| Formula | Symmetry | Method | Heat of formation [eV/atom] |
|---|---|---|---|
| CaCuGe3 | C2/m | DFT-r2SCAN | -0.31 |
| Ti₈VGe₂ | C2/m | DFT-r2SCAN | -0.27 |
| Rb₆Ti₂O₇ | P2₁/c | DFT-r2SCAN | -2.39 |
| La₆CoRu₂ | P2₁/c | DFT-r2SCAN | -0.16 |
| Ag₂Mn₂Fe(PO₄)₃ | C2 | r2SCAN+U | -2.08 |
| KAuZrTe₂Se | P2₁/m | r2SCAN+rVV10 | -1.01 |
| PdGaCl6 | P-1 | PET-MAD-S 1.6 (machine-learned potential) | -0.82 |
| ScMoSbO6 | P-1 | r2SCAN+rVV10 | -2.46 |